Compound & Symmetry & System & Theory & Result \\
\hline
FeHfNS2 & P321 & - & r²SCAN+rVV10 & largest atomic moment 3.64 μB; magnetisation 0.00 T; lead of parallel spins over the best other order -269 meV per magnetic atom \\
Pb$_3$CdSe$_4$ & R$\bar{3}$m & - & HSE06 & theoretical least direct gap 0.89 eV; theoretical band gap with spin-orbit coupling 0.46 eV; theoretical least direct gap with spin-orbit coupling 0.46 eV \\
NbWS$_2$Se$_2$ & P3m1 & V$_{\mathrm{Nb}}^{×}$ center (next to 6 Se), 48-atom supercell & GFN1-xTB (tight binding) & density of states within about 0.4 eV of the Fermi level 0.495 states/eV per atom \\
BaScF$_5$ & C2/c & - & HSE06 & theoretical least direct gap 8.39 eV; theoretical band gap with spin-orbit coupling 8.39 eV \\